DFT results

| Formula | Space group | Theory | Result |
|---|---|---|---|
| ZnCoSnF₆ | P312, no. 149 | r2SCAN+U | mean Bader atomic volume of zinc 8.6 Å3; mean Bader atomic volume of cobalt 9.2 Å3; mean Bader atomic volume of tin 20.0 Å3; mean Bader atomic volume of fluorine 14.8 Å3 |
| type IV KGdP₄O₁₂ | - | DFT-r2SCAN | mean Bader atomic volume of potassium 21.4 Å3; mean Bader atomic volume of gadolinium 14.0 Å3; mean Bader atomic volume of phosphorus 2.9 Å3; mean Bader atomic volume of oxygen 15.9 Å3 |
| Cu11In9 | P2/m | DFT-r2SCAN | mean Bader atomic volume of copper 14.1 Å3; mean Bader atomic volume of indium 19.7 Å3 |
| K₂TcN₃ | Cmcm, no. 63 | DFT-r2SCAN | mean Bader atomic volume of potassium 21.5 Å3; mean Bader atomic volume of technetium 12.9 Å3; mean Bader atomic volume of nitrogen 21.0 Å3 |
| SrLaIn | P3m1, no. 156 | DFT-r2SCAN | mean Bader atomic volume of strontium 23.4 Å3; mean Bader atomic volume of lanthanum 31.0 Å3; mean Bader atomic volume of indium 51.9 Å3 |
| Ba₂Pa₂O₇ | Imma, no. 74 | DFT-r2SCAN | mean Bader atomic volume of barium 25.1 Å3; mean Bader atomic volume of protactinium 16.0 Å3; mean Bader atomic volume of oxygen 16.2 Å3 |
| Zr2Ni2Ga | P4/mbm | DFT-r2SCAN | mean Bader atomic volume of zirconium 13.9 Å3; mean Bader atomic volume of nickel 16.5 Å3; mean Bader atomic volume of gallium 19.3 Å3 |
| Zr₂ZnGa | P4/mmm, no. 123 | DFT-r2SCAN | mean Bader atomic volume of zirconium 16.6 Å3; mean Bader atomic volume of zinc 19.0 Å3; mean Bader atomic volume of gallium 21.6 Å3 |
| Ti₈ZnSb₂ | C2/m, no. 12 | DFT-r2SCAN | mean Bader atomic volume of titanium 14.7 Å3; mean Bader atomic volume of zinc 21.3 Å3; mean Bader atomic volume of antimony 29.1 Å3 |
| RbIrO4 | C2/c | DFT-r2SCAN | mean Bader atomic volume of rubidium 26.6 Å3; mean Bader atomic volume of iridium 10.8 Å3; mean Bader atomic volume of oxygen 15.9 Å3 |
| C₁₉H₁₀BrCl₃O | P1̄, no. 2 | r2SCAN+rVV10 | mean Bader atomic volume of carbon 10.2 Å3; mean Bader atomic volume of hydrogen 6.5 Å3; mean Bader atomic volume of oxygen 18.5 Å3; mean Bader atomic volume of bromine 36.9 Å3; mean Bader atomic volume of chlorine 30.0 Å3 |
| ordered Rb₀.₂Na₀.₈Br | C2/m, no. 12 | r2SCAN+rVV10 | mean Bader atomic volume of rubidium 26.7 Å3; mean Bader atomic volume of sodium 9.9 Å3; mean Bader atomic volume of bromine 43.7 Å3 |
| Ba2ScHfS6 | Fm-3m | r2SCAN+rVV10 | mean Bader atomic volume of barium 27.5 Å3; mean Bader atomic volume of scandium 9.4 Å3; mean Bader atomic volume of hafnium 11.6 Å3; mean Bader atomic volume of sulfur 28.5 Å3 |
| Pd₃Bi | Pmma, no. 51 | DFT-r2SCAN | mean Bader atomic volume of palladium 16.7 Å3; mean Bader atomic volume of bismuth 19.1 Å3 |
| Ba₃Au₃In₈ | C2/m, no. 12 | DFT-r2SCAN | mean Bader atomic volume of barium 26.9 Å3; mean Bader atomic volume of gold 29.6 Å3; mean Bader atomic volume of indium 26.4 Å3 |
| CaYNi₄Sn₂ | P6̄m2, no. 187 | DFT-r2SCAN | mean Bader atomic volume of calcium 14.2 Å3; mean Bader atomic volume of yttrium 15.5 Å3; mean Bader atomic volume of nickel 17.6 Å3; mean Bader atomic volume of tin 24.1 Å3 |
| Mg₃Rh | P6₃cm, no. 185 | DFT-r2SCAN | mean Bader atomic volume of magnesium 7.4 Å3; mean Bader atomic volume of rhodium 51.5 Å3 |
| Ir₂ZrAl | P4/mmm, no. 123 | DFT-r2SCAN | mean Bader atomic volume of iridium 22.6 Å3; mean Bader atomic volume of zirconium 12.3 Å3; mean Bader atomic volume of aluminum 4.5 Å3 |
| Na2ZnAlF7 | Imma | DFT-r2SCAN | mean Bader atomic volume of sodium 9.0 Å3; mean Bader atomic volume of zinc 8.2 Å3; mean Bader atomic volume of aluminum 3.0 Å3; mean Bader atomic volume of fluorine 14.5 Å3 |
| SrLaCrSnO₆ | Pc, no. 7 | r2SCAN+U | mean Bader atomic volume of strontium 15.5 Å3; mean Bader atomic volume of lanthanum 17.7 Å3; mean Bader atomic volume of chromium 7.6 Å3; mean Bader atomic volume of tin 9.4 Å3; mean Bader atomic volume of oxygen 12.6 Å3 |
| ScZr₂Au₃ | Cmmm, no. 65 | DFT-r2SCAN | mean Bader atomic volume of scandium 10.9 Å3; mean Bader atomic volume of zirconium 15.1 Å3; mean Bader atomic volume of gold 26.0 Å3 |
| Ti₂AlSb₃ | P4̄m2, no. 115 | DFT-r2SCAN | mean Bader atomic volume of titanium 11.8 Å3; mean Bader atomic volume of aluminum 12.9 Å3; mean Bader atomic volume of antimony 28.5 Å3 |
| MgSiB | R3m, no. 160 | DFT-r2SCAN | mean Bader atomic volume of magnesium 6.1 Å3; mean Bader atomic volume of silicon 14.9 Å3; mean Bader atomic volume of boron 21.0 Å3 |
| NaLaSe₂ | R3̄m, no. 166 | r2SCAN+rVV10 | mean Bader atomic volume of sodium 9.9 Å3; mean Bader atomic volume of lanthanum 22.0 Å3; mean Bader atomic volume of selenium 40.1 Å3 |